crystal; space group; theory; VB1–VB2 splitting [eV]
monoclinic Ac₂HgF₈; C2/m, monoclinic; DFT-r2SCAN; 0.35
orthorhombic La₂Zr₂O₇; Cmc2₁, orthorhombic; DFT-r2SCAN; 0.00
Ba2YInO5; Cmc21; DFT-r2SCAN; 0.00
C2H5KN3O3PS2; P-1; r2SCAN+rVV10; 0.05
monoclinic Li₃Ca₂PaSe₆; C2/m, monoclinic; DFT-r2SCAN; 0.10
C3H8N2S2; P21/c; r2SCAN+rVV10; 0.00
monoclinic Na₃Ca₂NbSe₆; C2/m, monoclinic; r2SCAN+rVV10; 0.00
orthorhombic CsLaMgTe₃; Cmcm, orthorhombic; r2SCAN+rVV10; 0.00
scheelite-type LiBiMo₂O₈; I4̄, tetragonal; DFT-r2SCAN; 0.95
tetragonal Ag₂AlSbTe₄; I4̄, tetragonal; r2SCAN+rVV10; 0.79
Li2Ba3V2O7Cl4; C2/m; DFT-r2SCAN; 0.11
triclinic C₁₁H₁₅N₅O₃; P1̄, triclinic; r2SCAN+rVV10; 0.16
monoclinic K₂GeCl₄F₂; C2/m, monoclinic; DFT-r2SCAN; 0.52
RbTlHfS3; P21/m; r2SCAN+rVV10; 0.11
trigonal LuAgP₂S₆; P3̄1c, trigonal; r2SCAN+rVV10; 0.00
monoclinic SrIn₂Si₂O₈; P2₁/c, monoclinic; DFT-r2SCAN; 0.00
alunite (KAl₃(SO₄)₂(OH)₆); -; DFT-r2SCAN; 0.10
K2LiLuAs2; Ibam; r2SCAN+rVV10; 0.63
triclinic C₂₀H₁₄O₄; P1̄, triclinic; r2SCAN+rVV10; 0.13
hexagonal Pt₃TeO₈; P6₃mc, hexagonal; DFT-r2SCAN; 1.09
tetragonal Zn₂AsAt; I4̄2d, tetragonal; r2SCAN+rVV10; 0.00
InPO3; P-421c; r2SCAN+rVV10; 0.00
Rb2UO4; I4/mmm; DFT-r2SCAN; 0.23
triclinic C₆H₁₆F₂N₄O₂; P1, triclinic; r2SCAN+rVV10; 0.01
stillwellite-type LaSiBO₅; P3₁, trigonal; DFT-r2SCAN; 0.48
hexagonal BaCaSe₂; P6₃/mmc, hexagonal; r2SCAN+rVV10; 0.36
trigonal Tl₂GeAs₂S₆; P3̄, trigonal; r2SCAN+rVV10; 0.17
K2Hg(SeO3)2; R-3m; DFT-r2SCAN; 0.00
triclinic RbInI₃; P1̄, triclinic; r2SCAN+rVV10; 0.30
triclinic C₉H₁₃N₃O; P1̄, triclinic; r2SCAN+rVV10; 0.05
rhombohedral CdZnS₂; R3m, rhombohedral; DFT-r2SCAN; 0.00
hexagonal MgO; P6₃/mmc, hexagonal; DFT-r2SCAN; 0.00